{"compound": "Na2TlPSe4", "space_group": "#121", "method": "SevenNet-l3i5 (machine-learned potential)", "unit cell volume [Å³]": 472.5, "number of formula units Z": 2, "volume per atom [Å³]": 29.53}
{"compound": "Fe7Co", "space_group": "#229", "method": "PBEsol", "unit cell volume [Å³]": 174.9, "number of formula units Z": 2}
{"compound": "Hg2SiS4", "space_group": "#121", "method": "r2SCAN+SOC", "unit cell volume (14 atoms) [Å³]": 344.5}
{"compound": "Cs3Sb2Br9", "space_group": "P-3m1", "method": "revPBE", "unit cell volume (Z = 1) [Å³]": 641.6}
{"compound": "Er2Cu2Pb", "space_group": "#127", "method": "r2SCAN", "unit cell volume (Z = 2) [Å³]": 207.6}
{"compound": "Ni2MoS2Se4", "space_group": "#156", "method": "r2SCAN+rVV10", "unit cell volume (Z = 1) [Å³]": 171.9}
{"compound": "Cr3Rh2N", "space_group": "#213", "method": "r2SCAN", "unit cell volume [Å³]": 292.8, "number of formula units Z": 4, "volume per atom [Å³]": 12.20}
{"compound": "wurtzite silicon carbide", "method": "PET-OMAD-S (machine-learned potential)", "unit cell volume [Å³]": 41.42, "number of atoms in the cell": 4}
{"compound": "LiAlC", "space_group": "#216", "method": "LDA", "unit cell volume [Å³]": 112.9, "number of formula units Z": 4}
{"compound": "ZrCrSb2", "space_group": "P-3m1", "method": "PW91", "remark": "not the ground state", "unit cell volume (4 atoms) [Å³]": 93.32}
{"compound": "Tl4PbO3", "space_group": "#160", "method": "r2SCAN", "unit cell volume (hexagonal axes) [Å³]": 563.0, "number of formula units Z": 3, "volume per atom [Å³]": 23.46}
{"compound": "BeHg2Se3", "space_group": "#36", "method": "HISS", "unit cell volume (Z = 4) [Å³]": 577.4}
{"compound": "Co3NiCu2", "space_group": "Pm", "method": "r2SCAN", "unit cell volume (6 atoms) [Å³]": 66.16}
{"compound": "Sc2FeRhGa4", "space_group": "#38", "method": "r2SCAN", "unit cell volume [Å³]": 260.6, "number of formula units Z": 2, "volume per atom [Å³]": 16.29}
{"compound": "BAlPSb", "space_group": "#24", "method": "PET-OMat-S (machine-learned potential)", "unit cell volume [Å³]": 623.4, "number of formula units Z": 8}
{"compound": "Na2SiAs2", "space_group": "#72", "method": "r2SCAN", "unit cell volume [Å³]": 477.6, "number of formula units Z": 4}
{"compound": "AgCu2Br3", "space_group": "#63", "method": "MACE-MPA-0 (machine-learned potential)", "unit cell volume [Å³]": 668.0, "number of atoms in the cell": 24}
{"compound": "KAlBiH", "space_group": "P3m1", "method": "r2SCAN", "unit cell volume [Å³]": 105.8, "number of atoms in the cell": 4}
{"compound": "Cd7S5Se2", "space_group": "#119", "method": "PBEsol", "unit cell volume (Z = 2) [Å³]": 720.9, "volume per atom [Å³]": 25.75}
{"compound": "bismuth sulfate", "space_group": "#148", "method": "r2SCAN", "unit cell volume (hexagonal axes, 102 atoms) [Å³]": 1729}
{"compound": "beryllium phosphide", "space_group": "#194", "method": "PET-OMat-S (machine-learned potential)", "unit cell volume (10 atoms) [Å³]": 136.6}
{"compound": "Hg2FeWO6", "space_group": "P1", "method": "r2SCAN+U", "unit cell volume [Å³]": 304.2, "number of formula units Z": 2}
{"compound": "Co2ZrGe", "space_group": "#194", "method": "r2SCAN", "unit cell volume [Å³]": 115.9, "number of formula units Z": 2}
{"compound": "La4PbAsTe2", "space_group": "P2/m", "method": "r2SCAN", "unit cell volume [Å³]": 271.4, "number of atoms in the cell": 8}
{"compound": "CaCl2-type calcium bromide", "method": "PET-OMAD-S (machine-learned potential)", "unit cell volume (Z = 2) [Å³]": 191.6, "volume per atom [Å³]": 31.94}
{"compound": "BaLiNiF6", "space_group": "C2", "method": "MACE-MPA-0 (machine-learned potential)", "remark": "doubtful", "unit cell volume (Z = 2) [Å³]": 279.0}
{"compound": "WSSe", "space_group": "P-6m2", "method": "rVV10", "unit cell volume (Z = 2) [Å³]": 119.6}
{"compound": "Y26Ni5Co9Si13I25", "space_group": "#146", "method": "r2SCAN", "unit cell volume (hexagonal axes, 234 atoms) [Å³]": 6526}
{"compound": "CsRbHgGeSe4", "space_group": "I-4", "method": "LDA", "unit cell volume (16 atoms) [Å³]": 497.2}
{"compound": "dititanium nitride", "space_group": "#164", "method": "HSE12s", "unit cell volume (Z = 1) [Å³]": 36.19}
{"compound": "TiAgZn2", "space_group": "#225", "method": "MACE-MPA-0 (machine-learned potential)", "unit cell volume [Å³]": 249.3, "number of atoms in the cell": 16}
{"compound": "Ti2RhZn", "space_group": "P4/mmm", "method": "r2SCAN", "unit cell volume (4 atoms) [Å³]": 59.92}